Simulation summary

formula & symmetry & case & expt. & method & remark & result \\
\hline
BaPdZnIn & R3m, no. 160 & - & - & DFT (r2SCAN) & - & density ρ 6.546 g/cm3; average nearest-neighbor distance 2.886 Å; lattice constant a 4.533 Å; lattice parameter c 18.13 Å; average distance from the Pd site to its 6 nearest neighbors 2.724 Å \\
ferroselite (FeSe2) & - & - & density 7.21 g/cm³ (ferroselite) & DFT (r2SCAN) & - & density ρ 7.19 g/cm3; energy above the lowest-energy combination of other phases 21 meV per atom; cohesive energy of the solid 3.54 eV atom⁻¹ \\
SrReO4 & I4_1/a, no. 88 & - & - & DFT (r2SCAN) & - & density ρ 6.31 g/cm3; energy above the lowest-energy combination of other phases 5 meV per atom; cohesive energy of the solid 5.82 eV atom⁻¹ \\
Sc3HO2S2 & P3m1, no. 156 & - & - & r2SCAN+rVV10 & - & density ρ 3.69 g/cm3; energy above the lowest-energy combination of other phases 13 meV per atom; cohesive energy of the solid 6.07 eV atom⁻¹ \\
Mg6As & Cmcm, no. 63 & - & - & DFT (r2SCAN) & - & density ρ 2.29 g/cm3; energy above the lowest-energy combination of other phases 56 meV per atom; cohesive energy of the solid 2.10 eV atom⁻¹; DOS at the Fermi level 0.31 per eV per atom \\
non-crystalline Ge0.31Sb0.21Te0.216Se0.264 & - & - & - & a learned potential & - & density ρ 5.251 g/cm3; atomic density 32.770 atoms/nm³; mean coordination number 3.028 \\
non-crystalline Nb0.26Pb0.16Te0.58O1.97 & - & - & - & r2SCAN+rVV10 & a learned potential made the glass & density ρ 5.713 g/cm3; E 47.792 GPa; avg. CN of cations 4.810; average bond length 2.095 Å; formation energy -1.679 eV atom⁻¹ \\
Ba4CuInBi4 & Amm2, no. 38 & - & - & DFT (r2SCAN) & - & density ρ 6.63 g/cm3; energy above the lowest-energy combination of other phases 50 meV per atom; cohesive energy of the solid 3.23 eV atom⁻¹; DOS at the Fermi level 0.01 per eV per atom \\
amorphous Si22Ge15Te50Se13 & - & - & - & r2SCAN+rVV10 & a learned potential made the glass & density ρ 4.472 g/cm3; E 17.9 GPa; mean coordination number 2.72; average bond length 2.536 Å; formation energy -0.0449 eV atom⁻¹ \\
a-Zr0.78Ni0.22 & - & - & - & DFT (r2SCAN) & a learned potential made the glass & density ρ 6.89 g/cm3 \\
CrFeSiGe & P4/mmm, no. 123 & periodic 2/2 multilayer & - & DFT (PBEsol) & - & density ρ 7.424 g/cm3; average nearest-neighbor distance 2.427 Å; lattice constant a 4.013 Å; lattice parameter c 11.59 Å; average distance between Si and its 8 nearest neighbours 2.426 Å; average distance between Ge and its 8 nearest neighbours 2.526 Å \\
TiNiRuGa & F-43m, no. 216 & - & - & DFT (r2SCAN) & - & density ρ 8.67 g/cm3 \\
Mg3Y2Mn & P4/mmm, no. 123 & - & - & DFT (PBEsol) & - & density ρ 3.626 g/cm3; average nearest-neighbor distance 3.069 Å; lattice constant a 3.425 Å; lattice parameter c 11.93 Å; average distance from the Mn site to its 8 nearest neighbors 2.853 Å \\
KYGeS4 & P2_1, no. 4 & - & - & DFT (r2SCAN) & - & density ρ 3.05 g/cm3; energy above the lowest-energy combination of other phases -20 meV per atom; cohesive energy of the solid 4.42 eV atom⁻¹ \\
Ag3O & P-31m & - & - & DFT (r2SCAN) & - & density ρ 9.24 g/cm3; energy above the lowest-energy combination of other phases -15 meV per atom; cohesive energy of the solid 2.98 eV atom⁻¹; DOS at the Fermi level 0.14 per eV per atom \\
KNH2 & P2_1/m, no. 11 & - & density 1.62 g/cm³ & SCAN & - & density ρ 1.78 g/cm3 \\
NiMo2O7 & P-1, no. 2 & - & - & r2SCAN+U+rVV10 & - & density ρ 5.09 g/cm3; energy above the lowest-energy combination of other phases 26 meV per atom \\
a-Fe0.58Zr0.11Mo0.05B0.26 & - & - & - & DFT (r2SCAN) & a learned potential made the glass & density ρ 7.212 g/cm3; formation energy -0.046 eV atom⁻¹ \\
amorphous Al95La5 oxide & - & - & - & r2SCAN+rVV10 & a learned potential made the glass & density ρ 3.397 g/cm3; E 145.207 GPa; avg. CN of cations 4.775; average bond length 1.870 Å; formation energy -3.251 eV atom⁻¹ \\
Ba3Nb6Si4O26 & P31m, no. 157 & - & - & DFT (r2SCAN) & - & density ρ 4.51 g/cm3; energy above the lowest-energy combination of other phases -17 meV per atom; cohesive energy of the solid 6.63 eV atom⁻¹ \\
GaCrGeS5 & P-1, no. 2 & - & - & r2SCAN+rVV10 & - & density ρ 3.56 g/cm3; energy above the lowest-energy combination of other phases 30 meV per atom; cohesive energy of the solid 3.99 eV atom⁻¹ \\
Mg2Sc2Ta & I4/mmm, no. 139 & - & - & DFT (r2SCAN) & - & density ρ 4.847 g/cm3; average nearest-neighbor distance 3.016 Å; lattice constant a 3.016 Å; lattice parameter c 24.06 Å; average distance from the Ta site to its 12 nearest neighbors 3.057 Å \\
TiMoTc2 & Fm-3m, no. 225 & - & - & DFT (r2SCAN) & - & density ρ 9.50 g/cm3; energy above the lowest-energy combination of other phases -50 meV per atom; cohesive energy of the solid 6.11 eV atom⁻¹; DOS at the Fermi level 0.32 per eV per atom \\
BaO3 & Aea2, no. 41 & - & - & DFT (r2SCAN) & - & density ρ 4.59 g/cm3; energy above the lowest-energy combination of other phases 103 meV per atom; cohesive energy of the solid 4.11 eV atom⁻¹ \\
non-crystalline Sn0.69Zn0.16Ga0.15O1.765 & - & - & - & r2SCAN+rVV10 & a learned potential made the glass & density ρ 6.283 g/cm3; E 121.622 GPa; avg. CN of cations 5.486; average bond length 2.039 Å; formation energy -1.760 eV atom⁻¹ \\
NdCoSi & I4_1md, no. 109 & - & - & r2SCAN+rVV10 & - & density ρ 6.59 g/cm3; energy above the lowest-energy combination of other phases 144 meV per atom; DOS at the Fermi level 0.45 per eV per atom \\
CoCu2Ga7 & P4/mnc & - & - & DFT (r2SCAN) & - & density ρ 7.67 g/cm3; energy above the lowest-energy combination of other phases 54 meV per atom; cohesive energy of the solid 3.31 eV atom⁻¹; DOS at the Fermi level 0.27 per eV per atom \\
La4SnTe3 & I4/mmm & - & - & r2SCAN+rVV10 & - & density ρ 6.41 g/cm3; energy above the lowest-energy combination of other phases -3 meV per atom; cohesive energy of the solid 5.16 eV atom⁻¹; DOS at the Fermi level 0.45 per eV per atom \\
KRu2Sb2 & I4/mmm, no. 139 & - & - & r2SCAN+rVV10 & - & density ρ 6.90 g/cm3; energy above the lowest-energy combination of other phases 132 meV per atom; cohesive energy of the solid 4.16 eV atom⁻¹; DOS at the Fermi level 0.48 per eV per atom \\
W2Pt2C & R-3m & - & - & DFT (r2SCAN) & - & density ρ 18.97 g/cm3; energy above the lowest-energy combination of other phases 174 meV per atom; cohesive energy of the solid 7.09 eV atom⁻¹; DOS at the Fermi level 0.75 per eV per atom \\
BaScLiTe3 & P21/m & - & - & hybrid DFT (HSE06) & - & density ρ 5.028 g/cm3; average nearest-neighbor distance 2.912 Å; lattice constant a 9.052 Å; unit-cell parameter b 4.414 Å; lattice parameter c 9.869 Å; lattice angle β of the conventional cell 106.7 deg \\
SrNi3B & Imma, no. 74 & - & - & r2SCAN+rVV10 & - & density ρ 6.30 g/cm3; energy above the lowest-energy combination of other phases 32 meV per atom; cohesive energy of the solid 4.79 eV atom⁻¹; DOS at the Fermi level 0.38 per eV per atom \\